## intermetallic NiAg3 (#47)
EAM (force field) results
remark: doubtful: it relaxed to a cell whose proportions differ from the given one's by over 8%
modulus of rigidity (Hill average): 37.41 GPa
Hill-averaged Young's modulus: 101.3 GPa
ν (Hill average): 0.354
longitudinal sound velocity v_l (polycrystalline): 4.072 km/s
isotropic aggregate V_S: 1.934 km/s
elastic Debye temperature θ_D: 257.8 K

## Mg2CdBN3 (P63/mmc)
GGA-PBEsol results
modulus of rigidity (Hill average): 26.01 GPa
Hill-averaged Young's modulus: 72.04 GPa
elastic tensor component C11: 146.0 GPa
elastic tensor component C12: 110.9 GPa
elastic tensor component C13: 49.66 GPa
elastic tensor component C33: 229.1 GPa

## Ga3BN4 (#215)
PET-OMAD-S (machine-learned potential) results
modulus of rigidity (Hill average): 125.8 GPa
Hill-averaged Young's modulus: 317.0 GPa
ω_max(Γ) of the simulation cell: 726.3 cm^-1
energy relative to the composition-weighted average of BN and GaN in their F-43m forms: 192.6 meV per atom
ν (Hill average): 0.260
empirical-model Hv: 19.00 GPa

## MgCdGe (F-43m)
PET-OMAD-S (machine-learned potential) results
modulus of rigidity (Hill average): 23.92 GPa
Hill-averaged Young's modulus: 62.58 GPa
elastic tensor component C11: 81.89 GPa
elastic tensor component C12: 40.57 GPa
elastic tensor component C44: 26.38 GPa
ν (Hill average): 0.308

## Ga3AlNP3 (#38)
r²SCAN results
modulus of rigidity (Hill average): 63.83 GPa
Hill-averaged Young's modulus: 158.8 GPa
ν (Hill average): 0.244
empirical-model Hv: 9.638 GPa
longitudinal sound velocity v_l (polycrystalline): 6.828 km/s
isotropic aggregate V_S: 3.975 km/s

## barium strontium zinc oxide BaSr2Zn3O6 (#5)
MACE-MPA-0 (machine-learned potential) results
modulus of rigidity (Hill average): 29.13 GPa
Hill-averaged Young's modulus: 78.16 GPa
ν (Hill average): 0.342
longitudinal sound velocity v_l (polycrystalline): 4.879 km/s
isotropic aggregate V_S: 2.392 km/s
elastic Debye temperature θ_D: 314.6 K

## Ti2Ir2Co2CdGa (#115), on the lattice of Ti2Ir2Co2ZnGa
PET-OMat-S (machine-learned potential) results
modulus of rigidity (Hill average): 63.86 GPa
Hill-averaged Young's modulus: 176.4 GPa
elastic tensor component C11: 372.9 GPa
elastic tensor component C12: 134.6 GPa
elastic tensor component C13: 232.5 GPa
elastic tensor component C33: 288.2 GPa

## strontium platinum boride SrPt2B2 (#70)
PET-OMat-S (machine-learned potential) results
modulus of rigidity (Hill average): 29.17 GPa
Hill-averaged Young's modulus: 81.78 GPa
ν (Hill average): 0.402
longitudinal sound velocity v_l (polycrystalline): 4.186 km/s
isotropic aggregate V_S: 1.696 km/s
elastic Debye temperature θ_D: 225.3 K